DFT results

| crystal | symmetry | case | functional | remark | result |
|---|---|---|---|---|---|
| NiSnO3 | R3c | - | hybrid DFT (HSE06) | not the ground state; without LO-TO splitting | top zone-centre optical mode 710 cm-1 |
| tetragonal Mo2Ag2Cu | I4mm, tetragonal | at 12 GPa | DFT (r2SCAN) | - | lowest zone-centre optic mode frequency (negative when imaginary) 90.26 cm-1 |
| monoclinic Ca2InBiAs | P21/m, monoclinic | - | r2SCAN+rVV10 | - | elastic modulus c11 79.3 GPa; elastic modulus c12 34.5 GPa; elastic modulus c13 27.1 GPa; elastic modulus c22 81.7 GPa; elastic modulus c23 23.8 GPa; elastic modulus c33 100 GPa |
| orthorhombic AgHg2BS4 | Pmn21, orthorhombic | - | r2SCANh | - | ε_∞ 7.30; lowest zone-centre optical mode frequency 21 cm-1; maximum zone-center phonon frequency with LO-TO splitting 648 cm-1 |
| monoclinic Pd8InSi2 | C2/m, monoclinic | - | DFT (r2SCAN) | - | real relative permittivity (n² − k²) at 633 nm -7.6; imaginary part of the dielectric function at 633 nm 15 |
| NbRh/BP(001) Schottky junction | - | - | r2SCAN with HSE06 band edges | this method failed its lab check | n-type Schottky barrier 1.30 eV; p-type Schottky barrier 0.65 eV |
| Cu2CdSnTeSe3 | Cm | Sb on Sn's site, in the growth that favours it most | r2SCAN+rVV10 with HSE06 band edges | - | defect formation energy at the valence band maximum (q = +1) 0.42 eV; defect formation energy at the valence band maximum (q = 0) 0.85 eV; defect formation energy at the valence band maximum (q = -1) 1.69 eV |
| orthorhombic ZnCd2Te3 | Cmc21, orthorhombic | - | DFT (PBEsol) | - | compression modulus 44 GPa |
| Lu(OH)2Cl | P21/m | at 300 K | r2SCAN+rVV10 | - | κ_ph ∥ a 5.2 W/(m·K); κ_L,b 8.6 W/(m·K); κ_ph ∥ c 3.2 W/(m·K) |
| monoclinic Sc5TeSe5 | C2/m, monoclinic | - | DFT (r2SCAN) | - | Sc 3d PDOS at E_F (states/eV/Sc atom) 0.89; Te 5s PDOS at E_F (states/eV/Te atom) 0.004; Te 5p PDOS at E_F (states/eV/Te atom) 0.075; Se 4p PDOS at E_F (states/eV/Se atom) 0.057 |
| orthorhombic LiNiMnO4 | Imma, orthorhombic | - | r2SCAN+U | - | NN Mn–O separation 1.90 Å; NN Ni–O separation 1.90 Å; NN Li–O separation 1.92 Å |
| In0.125Al0.875P0.6875Sb0.3125/Ge on AlAs0.875Sb0.125(110) | - | - | HSE06 + SOC | this method failed a lab check: barrier for electrons | conduction-band offset (Ge minus In0.125Al0.875P0.6875Sb0.3125) -0.144 eV |
| monoclinic C3H5ClN2O | P21/c, monoclinic | - | r2SCAN+rVV10 | - | m_h at 5° to [100] 2.2 mₑ; hole effective mass m_h* at 5° from the (001) normal 6.3 mₑ; hole effective mass along the b axis 42 mₑ |
| orthorhombic Co5Pd | Cmmm, orthorhombic | - | DFT (r2SCAN) | - | total magnetic moment per atom 1.63 μB per atom |
| Ca3Mg9Ag2 | Immm | - | DFT (r2SCAN) | - | NN Mg–Ag separation 2.85 Å; smallest magnesium–magnesium separation d_min 2.97 Å; NN Ca–Ag separation 3.14 Å; NN Ca–Mg separation 3.36 Å |
| Sc2Pd8Si | Immm | - | DFT (r2SCAN) | - | NN Pd–Si separation 2.33 Å; NN Sc–Pd separation 2.74 Å; smallest palladium–palladium separation d_min 2.77 Å |
| CuInTiSe2S | Cmcm | - | DFT (r2SCAN) | - | interband imaginary permittivity ε″ at 0.5 eV 16; interband imaginary permittivity ε″ at 0.75 eV 14; interband imaginary permittivity ε″ at 1 eV 13; interband imaginary permittivity ε″ at 1.25 eV 18; interband imaginary permittivity ε″ at 1.5 eV 18; interband imaginary permittivity ε″ at 2 eV 14 |
| Zr2InAl | I4/mmm | - | hybrid DFT (HSE06) | doubtful: it includes the strain energy of another functional's geometry | formation energy -0.44 eV per atom |
| wolframite-type gallium tantalate | P2/c, monoclinic | V_Ta center | r2SCAN with HSE06 band edges | further charges may be stable | zero-phonon energy for electron capture at a centre of charge -4 2.42 eV; mean phonon energy E_ph for capture of an electron by the -4 charge state 52 meV; classical barrier for electron capture by multiphonon emission at a center of charge -4 0.13 eV |
| tetragonal WPt4 | I4/m, tetragonal | (110) facet, thickness t = 8.8 Å | DFT (r2SCAN) | - | mean nearest-neighbour distance 2.656 Å; height difference between the highest and lowest nuclei in the film 7.582 Å; minimum distance between any two atoms 2.635 Å |
| rhombohedral SnZnSe2 | R3m, rhombohedral | at 4 GPa | r2SCAN0 | - | computed bandgap energy 1.28 eV |
| tetragonal CaPb3Cl4F4 | P4mm, tetragonal | - | hybrid DFT (HSE06) | - | computed smallest direct band-gap energy E_g,dir 4.93 eV; computed band gap including spin-orbit coupling 4.41 eV; computed lowest direct energy gap with spin–orbit effects 4.57 eV |
| monoclinic ZnTiSiO5 | Cc, monoclinic | Sb_Si center, 1 of 4 replaced | hybrid DFT (HSE06) | - | ΔE_sub 6.86 eV |
| CdGe0.25Si0.75As2 | I-42d, tetragonal | random-alloy phase | hybrid DFT (HSE06) | - | computed bandgap energy 1.23 eV |